Computed values

Formula, Space group, Method, net magnetic moment μ [μ_B/atom]
LuSi2, Cmcm, DFT-r2SCAN, 0.00